DFT results

Ta$_6$Sr$_3$Si$_4$O$_{26}$ (P$\bar{6}$2m) by DFT (r2SCAN) -> root-mean-square displacement of Sr along one axis at 298 K 0.125 Å, root-mean-square displacement of Ta along one axis at 298 K 0.065 Å, root-mean-square displacement of Si along one axis at 298 K 0.065 Å, root-mean-square displacement of O along one axis at 298 K 0.102 Å
CsYI4 (C2/c) by r2SCAN+rVV10 -> V$_{zz}$(Cs) 5.29 ×10²¹ V/m², asymmetry parameter η of the Cs EFG tensor 0.90, Cs quadrupolar coupling constant C$_Q$ (absolute value) 0.439 MHz, highest zero-field quadrupole resonance frequency of the Cs nuclei 0.086 MHz, V$_{zz}$(Y) 2.51 ×10²¹ V/m², asymmetry parameter η of the Y EFG tensor 0.32
FeCo5Ge2 (I4/mmm) by MACE-MPA-0 (machine-learned potential) -> Hill shear modulus 59.93 GPa, aggregate Young's modulus Y (VRH) 163.1 GPa, highest Gamma-point phonon wavenumber of the calculated cell 262.3 cm⁻¹, Voigt-Reuss-Hill Poisson ratio ν$_{VRH}$ 0.360, aggregate compressional wave velocity V$_P$ 5.543 km/s, transverse wave speed c$_T$ in a polycrystalline solid 2.590 km/s
Cu$_2$PtCo$_3$ (Amm2) by hybrid DFT (HSE06) -> calculated VBM–CBM gap 0.00 eV
Tl$_3$Ti$_5$ (Cmmm) by DFT-PBEsol -> E$_{form}$ 0.02 eV per atom
KEu4S5 (C2/m) by r2SCAN+rVV10 -> calculated VBM–CBM gap 0.00 eV
calcite-type ScBO3 (R-3c), B and Sc on each other's sites, charge: 0 by DFT (r2SCAN) (remark: ends as another defect, in which an exchanged atom lies far from the site that it was given) -> antisite pair formation energy (nearby sites) 3.41 eV
InPd$_5$Sc$_3$ (P6$_3$/mcm) by DFT (r2SCAN) -> plasma frequency ω$_p$ 3.48 eV, root mean square (RMS) electron velocity on the Fermi surface 4.08 ×10⁵ m/s, ρλ 18.5 ×10⁻¹⁶ Ω m², lowest Drude plasma frequency 3.42 eV, maximum plasma frequency 3.59 eV, electrical resistivity times electron mean free path (ρ·λ) for transport along the best axis 17.5 ×10⁻¹⁶ Ω m²